Computed values

Compound; Space group; System; Functional; Remark; Formation energy with Fermi level in mid gap [eV]
CdGaSbSe; R3m; carbon substitutional on antimony (C_Sb), under the most favorable growth conditions for the defect; r2SCAN+rVV10 with HSE06 band edges; -; 2.36
Th₂O(PO₄)₂ (dithorium oxide phosphate); Cmce; zirconium substitutional on thorium (Zr_Th), under the most favorable growth conditions for the defect; r2SCAN with HSE06 band edges; -; 0.65
BiO₁₉Ta₇; P6̄c2; nitrogen substitutional on oxygen (N_O), Wyckoff 12l, (x, y, z) = (0.1, 0.38, 0.06), allowed chemical potentials minimizing the defect's ΔHf; r2SCAN with HSE06 band edges; further charges may be stable; 2.62
Bi2O3; P-421c; O vacancy, site 8e at 0.18 0.21 0.55, in the growth that favours it most; r2SCAN with HSE06 band edges; further charges may be stable; -1.11
wurtz-stannite AgCd₂GaS₄; -; silver vacancy (V_Ag), under the most favorable growth conditions for the defect; r2SCAN with HSE06 band edges; further charges may be stable; 0.48
Mg2InSbN4; Pmn21; Sn on In's site, in equilibrium with the phases into which the crystal would decompose; r2SCAN with HSE06 band edges; -; -0.46
Mg2Cd3Se5; I-4m2; Li on Mg's site, in the growth that favours it most; r2SCAN+rVV10 with HSE06 band edges; further charges may be stable; 0.36
luzonite-type As₄GaIn₃; P4̄3m; magnesium substitutional on indium (Mg_In), under the most favorable growth conditions for the defect; r2SCAN+rVV10 with HSE06 band edges; -; 0.56
AsCdPSn; I2₁2₁2₁; antisite phosphorus on the arsenic sublattice (P_As), under the most favorable growth conditions for the defect; r2SCAN+rVV10 with HSE06 band edges; -; 0.01
AlCdSSb; R3m; antisite antimony on the sulfur sublattice (Sb_S), under the most favorable growth conditions for the defect; r2SCAN+rVV10 with HSE06 band edges; further charges may be stable; 0.46
ZnInGaO4; Cmcm; Mg on Ga's site, in the growth that favours it most; r2SCAN with HSE06 band edges; further charges may be stable; 1.26
Ga₂S₂Te; Cc; sulfur vacancy (V_S), Wyckoff position 4a at (0.19, 0.09, 0.61), chemical potentials most favourable to the defect; r2SCAN+rVV10 with HSE06 band edges; -; 0.94
AgCuSiTe₄Zn; I4̄; magnesium substitutional on copper (Mg_Cu), under the most favorable growth conditions for the defect; r2SCAN+rVV10 with HSE06 band edges; further charges may be stable; 0.89
BaAgScSe3; P21/m; N on Se's site, site 2e at 0.54 0.25 0.36, in the growth that favours it most; r2SCAN+rVV10 with HSE06 band edges; -; 2.25
MgO₂Zn; P3m1; magnesium self-interstitial (Mgᵢ), under the most favorable growth conditions for the defect; r2SCAN with HSE06 band edges; further charges may be stable; 1.88
cadmium silicon phosphide chalcopyrite; -; phosphorus vacancy (V_P), under the most favorable growth conditions for the defect; r2SCAN with HSE06 band edges; further charges may be stable; 2.43
Ag₁₀S₁₁Si₃; P1̄; silver vacancy (V_Ag), 2i site at (0.39, 0.97, 0.3), under the growth conditions most favorable for the defect; r2SCAN with HSE06 band edges; -; -0.19
Sb₂SiZn; I4̄2d; phosphorus substitutional on silicon (P_Si), under the most favorable growth conditions for the defect; r2SCAN+rVV10 with HSE06 band edges; -; 1.60
GeS₄Si; I4̄; silicon vacancy (V_Si), under the most favorable growth conditions for the defect; r2SCAN with HSE06 band edges; further charges may be stable; 1.87
Ga₂MgS₂Se₂; R3̄m; magnesium vacancy (V_Mg), under the most favorable growth conditions for the defect; r2SCAN+rVV10 with HSE06 band edges; -; 2.46
Li2(OH)I; Pnma; H vacancy, in the growth that favours it most; r2SCAN with HSE06 band edges; -; 1.70
Bi₂O₄Sr; C2/m; antisite bismuth on the strontium sublattice (Bi_Sr), under the most favorable growth conditions for the defect; r2SCAN+rVV10 with HSE06 band edges; further charges may be stable; -0.36
F₇SnY; P2₁/c; fluorine vacancy (V_F), 4e (0.48, 0.23, 0.36), under optimal growth conditions for forming this defect; r2SCAN with HSE06 band edges; -; 0.47
Ga₂Ru; Fddd; tin substitutional on gallium (Sn_Ga), under the most favorable growth conditions for the defect; r2SCAN with HSE06 band edges; -; 1.07